Simulation summary

InGaP<sub>2</sub> in R-3m was studied in PET-MAD-S 1.6 (machine-learned potential), where its volume of the unit cell (hexagonal axes, 12 atoms) equals 224.3 Å³.

bcc Fe in Im-3m was studied in DFT (PBE), where its conventional cell volume equals 22.70 Å³ and its number of atoms in the cell equals 2.

Within DFT (r2SCAN), Zr<sub>2</sub>Al in P-62m is found to have a unit cell volume (Z = 3) of 191.5 Å³.

Within SOGGA, BaS<sub>6</sub> in C2/c is found to have a cell volume V (28 atoms) of 697.8 Å³.

Within DFT (LDA), SiO2 in P6222 is found to have a unit-cell volume (Z = 3) of 123.7 Å³.

Within MACE-MPA-0 (machine-learned potential), PbRu<sub>2</sub>SnO<sub>6</sub> in P4/mmm is found to have a cell volume V (Z = 1) of 127.7 Å³.

CrV<sub>7</sub>O<sub>8</sub> in C2/m was studied in r²SCAN+U, where its unit-cell volume (32 atoms) equals 322.9 Å³ and its volume per atom equals 10.09 Å³.

Cu<sub>4</sub>Al<sub>3</sub> in R3 was studied in DFT (PBEsol), where its cell volume (hexagonal axes) equals 267.6 Å³ and its number of atoms in the cell equals 21.

Hf<sub>7</sub>Ni<sub>8</sub>Sn<sub>4</sub>Sb<sub>4</sub> in I-4m2 was studied in r²SCAN+rVV10, where its volume of the conventional unit cell (Z = 2) equals 874.9 Å³ and its volume per atom equals 19.02 Å³.

Within HSEsol, Pt3Cu2Ge in Cmmm is found to have a unit cell volume of 162.6 Å³ and a number of atoms in the cell of 12.

Within PET-OMat-S (machine-learned potential), ErAgTe<sub>2</sub> in P-42<sub>1</sub>m is found to have a volume of the conventional unit cell (8 atoms) of 234.7 Å³ and a volume per atom of 29.34 Å³.

Within DFT (r2SCAN), Sc<sub>3</sub>Sb in Pm-3n is found to have a volume of the unit cell of 182.3 Å³ and a number of atoms in the cell of 8.

CaZnOTe in P63mc was studied in hybrid DFT (HSE06), where its unit cell volume (8 atoms) equals 172.9 Å³.

Within BEEF-vdW, In2PN in P3m1 is found to have a unit-cell volume of 254.6 Å³ and a number of atoms in the cell of 12.

Cs<sub>2</sub>KMnF<sub>6</sub> in Fm-3m was studied in r²SCAN+D4, where its unit-cell volume (40 atoms) equals 732.0 Å³.

Within DFT (r2SCAN), Sc2ZnAl3 in P63/mmc is found to have a conventional cell volume (12 atoms) of 211.1 Å³.